Simulation summary

Task: estimate the G0W0 from r²SCAN result for MgBe₂ in P6/mmm.
Answer: τ_e at 2 eV (G₀W₀) 8.5 fs, G0W0 electron inelastic mean free path at 2 eV 9.1 nm, G0W0 electron inelastic mean free path at 5 eV 2.1 nm, τ_h at 2 eV (G₀W₀) 5.4 fs and hole IMFP at 2 eV (G0W0) 5.4 nm

Q: What does HSE06 with spin–orbit coupling give for p-type transport in ottemannite tin sesquisulfide?
A: The Seebeck coefficient S at T = 900 K and doping concentration 1e+18 cm⁻³ is 628 uV/K, the Seebeck coefficient S at T = 900 K and doping concentration 1e+19 cm⁻³ is 462 uV/K, the Seebeck coefficient S at T = 900 K and doping concentration 1e+20 cm⁻³ is 265 uV/K and the Seebeck coefficient S at T = 900 K and doping concentration 1e+21 cm⁻³ is 81 uV/K.

Q: What does MS0 give for Nb₃CrAl₂B₂ in P3m1?
A: The mean density of states in a window of roughly ±0.2 eV centred on E_F is 0.451 states/eV per atom.

Task: estimate the r²SCAN+rVV10 result for In₂MoO₄(TeO₃)₂ in P2₁/c.
Answer: mean Bader effective charge Q_B of In 2.04 e, mean Bader effective charge Q_B of Mo 2.73 e, mean Bader effective charge Q_B of Te 2.47 e and mean Bader effective charge Q_B of O -1.17 e

Task: estimate the r2SCAN meta-GGA result for Zr₆C₃N₂ in C2/m.
Answer: C11 396 GPa, C12 106 GPa, C13 108 GPa, C22 399 GPa, C23 110 GPa and C33 393 GPa

Q: What does r²SCAN+rVV10 give for BP (111)B (F-43m)/InVO₄ (010) (Cmcm)?
A: The work of separation W_sep is 1.68 J m⁻², the shortest interatomic distance across the interface is 1.43 Å and the interface dipole potential is -1.59 eV.

Q: What does r2SCAN meta-GGA give for La₂InSn in Amm2?
A: The average volume of lanthanum atoms by Bader partitioning is 27.6 Å³, the average volume of indium atoms by Bader partitioning is 36.3 Å³ and the average volume of tin atoms by Bader partitioning is 39.2 Å³.

Task: estimate the r²SCAN+rVV10 result for the (110) surface of Cs2KTbCl6 in Fm-3m (ending in 2 Cl over Cs2KTbCl2).
Answer: displacement of surface chlorine atoms away from the middle of the slab -0.31 Å